Simulation summary

r2SCAN meta-GGA predicts that Ti2B3 in Cmcm has a bulk modulus B0 of 240 GPa.